First-principles data

## bismuth manganese platinum oxide BiMnPtO5 (#55), temperature: 300, mass of: Pt, mass: 47.9
Boltzmann equation in r2SCAN, with Pt's mass set to 47.9 results
average frequency-normalised phonon broadening at room temperature from Boltzmann transport in r2SCAN with a modified mass for one element: 2.03 %
relative coherence contribution to the lattice thermal conductivity at room temperature (BTE, r2SCAN, one element's mass changed): 13.32 %
four-phonon scattering fraction for heat-carrying modes at room temperature from the Boltzmann transport equation with r2SCAN and an altered atomic mass for one element: 11.7 %
mean free path Λ_50 at which the normalized cumulative κ_lat reaches 0.5 (r²SCAN BTE, one element's mass modified, T = 300 K): 14.4 nm